PdCu14Zn (Amm2); r2SCAN meta-GGA; ωp: 6.23 eV; Fermi velocity vF (rms): 7.80 ×10⁵ m/s; electrical resistivity times electron MFP: 10.8 ×10⁻¹⁶ Ω m²; smallest intraband plasma frequency: 5.58 eV; plasma frequency along the direction where it is highest: 6.87 eV; ρλ along the most favorable axis: 9.20 ×10⁻¹⁶ Ω m²
MgCu2Ga3 (Immm); r2SCAN meta-GGA; real part of the relative permittivity at 633 nm: -27; imaginary permittivity ε″ at 633 nm: 29
Mn3GeN (Pm-3m); r2SCAN meta-GGA; interband part of Im ε(ω) at a photon energy of 0.5 eV: 54; interband part of Im ε(ω) at a photon energy of 0.75 eV: 29; interband part of Im ε(ω) at a photon energy of 1 eV: 25; interband part of Im ε(ω) at a photon energy of 1.25 eV: 25; interband part of Im ε(ω) at a photon energy of 1.5 eV: 23; interband part of Im ε(ω) at a photon energy of 2 eV: 19
ZrNb5Mo6 (Immm); r2SCAN meta-GGA; reflectance at 450 nm: 56 %; reflectance at 550 nm: 54 %; reflectance at 633 nm: 57 %; reflectance at 650 nm: 58 %
(0001) Be3B6C2 surface (R-3c); r2SCAN meta-GGA; surface formation energy: 0.22 J m-2
MnPtO4 (Cmmm); r2SCAN+U; density of states at the Fermi energy including spin-orbit interaction: 0.19 per eV per atom
MnFe5Ga4 (P4/mmm); HSE06 hybrid DFT (remark: doubtful: it relaxed to a cell whose proportions differ from the given one's by over 8%); DOS within ~0.2 eV of EF: 0.222 states/eV per atom; near-EF spin polarization: 13.39 %; maximum atom-resolved spin moment: 4.092 μ_B
YMgScS4 (Imma); HSE06 hybrid DFT; calculated minimum direct band gap: 2.68 eV; calculated E_gap with SO coupling: 2.66 eV
ordered Mg0.25Hg0.75S (P3m1); HSE06 hybrid DFT; lowest zone-centre optic mode frequency (negative when imaginary): 24.47 cm⁻¹
Zr2AuIn2 (P4_2/mmc); r2SCAN meta-GGA; E_form: -0.48 eV atom⁻¹
K2ZnH4 (Pnma); r2SCAN meta-GGA; maximum polar-mode LO frequency ωLO: 1591 cm⁻¹
Mg2Co5O7 (Imm2); rigid-ion Morse (force field); volume per atom: 12.0 A^3/atom
amorphous yttrium-oxygen (40 at.% Y and 60 at.% O), gallium on the yttrium site (GaY), site-averaged; HSE06 hybrid DFT (remark: this method failed its lab check; a learned potential made the glass); (1-/0) level relative to the valence band maximum: 4.38 eV; (1-/0) level's depth below the conduction band minimum: 0.82 eV; (2-/1-) level relative to the valence band maximum: 3.45 eV; (2-/1-) level's depth below the conduction band minimum: 1.75 eV; (2-/0) level relative to the valence band maximum: 3.91 eV; (2-/0) level's depth below the conduction band minimum: 1.28 eV
2H-CrS2; HSE06+D3; highest magnetic moment on any atom: 2.02 μ_B; μ_0M_s: 0.00 T
Ba2LaF8 (Immm); r2SCAN meta-GGA; d(log moment)/d(log volume): 0.01; modulus of hydrostatic compression: 71.7 GPa
ZnSc2Se4 (Fd-3m), (110) surface, ending in half a plane of ScSe2 over ZnScSe2, from the bulk band edges; HSE06 hybrid DFT; surface ionisation energy: 6.23 eV
(001) Ca2SnO2 surface (P4/nmm); r2SCAN meta-GGA (remark: on the CaO side of (001), O next to Ca, H to O); DFT-r2SCAN energy of side-by-side H2O dissociation products: -0.89 eV
Te2S3Cl (P-1); r2SCAN+rVV10 shifted to the HSE06 gap; refractive index n (λ → ∞): 3.02; ε∞: 9.09; refractive index at 589 nm: 4.26; double refraction at long wavelengths: 0.541; birefringence (λ = 589 nm): 2.292; direct absorption edge (α = 1 μm⁻¹): 1.84 eV
AgMnTe2 (P2_1/m); r2SCAN+rVV10; Vzz at the Ag nucleus: -4.77 ×10²¹ V/m²; η of the EFG at Ag: 0.28; Vzz at the Mn nucleus: -0.57 ×10²¹ V/m²; η of the EFG at Mn: 0.85; absolute value of eQV_zz/h at the manganese nucleus: 4.54 MHz; highest nuclear quadrupole resonance frequency of manganese: 1.23 MHz
Ge2Sb4Se3 (P-3m1); HSE06 with spin-orbit coupling; HSE06+SOC band gap: 0.23 eV; signed inversion gap at the HSE06 level (positive if normal, negative if inverted): -0.36 eV
SrNiRhSi2 (I-4m2); r2SCAN meta-GGA; Sr 4d partial density of states at the Fermi level per eV per Sr atom: 0.41; Ni 3d partial density of states at the Fermi level per eV per Ni atom: 0.92; Rh 4d partial density of states at the Fermi level per eV per Rh atom: 0.75; Si 3p partial density of states at the Fermi level per eV per Si atom: 0.43
NaScCr2O8·2H2O (C2/c); r2SCAN meta-GGA; hole effective mass along the b axis: 2.9 m0; effective hole mass along a direction 11° from the a axis: 12 m0; mh* (11° from c*): 33 m0
SrMg24Zn3Ni4O32 (I4/mmm); r2SCAN+U; highest magnetic moment on any atom: 1.64 μ_B; μ_0M_s: 0.00 T; energy advantage of parallel spin alignment over the best alternative arrangement: -94 meV per magnetic atom
Cu2SiS2Se (Imm2), (010) surface, 16.5 Å film; HSE06 hybrid DFT; calculated lowest direct band-gap energy E_dir: 1.449 eV
CaMgAl2 (Fm-3m); SevenNet-l3i5 (machine-learned potential); lowest zone-centre optic mode frequency (negative when imaginary): 189.7 cm⁻¹
amorphous Zr88Y12 oxide; r2SCAN+rVV10 (remark: a learned potential made the glass); specific heat capacity in the harmonic approximation at 100 K: 0.175 J/(g K); specific heat capacity in the harmonic approximation at 150 K: 0.279 J/(g K); specific heat capacity in the harmonic approximation at 200 K: 0.359 J/(g K); specific heat capacity in the harmonic approximation at 250 K: 0.417 J/(g K); specific heat capacity in the harmonic approximation at 300 K: 0.459 J/(g K); specific heat capacity in the harmonic approximation at 400 K: 0.511 J/(g K)
ZrRuGa (P-62m); r2SCAN meta-GGA; absolute value of eQV_zz/h at the gallium nucleus: 18.2 MHz; highest nuclear quadrupole resonance frequency of gallium: 9.46 MHz
PrBO3 (Pnma), evaluated at temperature T = 600 K; r2SCAN meta-GGA; cubic-to-harmonic force ratio in percent at classical thermal displacements: 19; four-phonon share of heat-carrying phonon scattering in per cent: 12; 100 × κC/(κP + κC): 20
Ca3Sc2HfAs6 (C2/m); r2SCAN meta-GGA; E_form: -1.35 eV atom⁻¹
Sr3InAlSi2 (Imm2); r2SCAN meta-GGA; volume per atom: 29.0 A^3/atom
La2Th2O7 (R-3m), partner: Al(001), face: (0 0 1); r2SCAN with HSE06's edges; Schottky barrier for electron injection from aluminum (001) calculated using r2SCAN with HSE06 band-edge positions: 1.74 eV; Schottky barrier height for holes φBp against aluminum (001), calculated with r2SCAN and HSE06 band-edge positions: 3.85 eV
La3BO3N2 (Pnma), n-type carriers; HSE06 with spin–orbit coupling; S (900 K, doping 1e+18 cm⁻³): -572 μV/K; S (900 K, doping 1e+19 cm⁻³): -375 μV/K; S (900 K, doping 1e+20 cm⁻³): -186 μV/K